monoclinic Y$_3$Cu$_2$Sn$_4$ intermetallic (C2/m) | DFT-r2SCAN | D(E$_F$) with spin-orbit interaction: 0.28 per eV per atom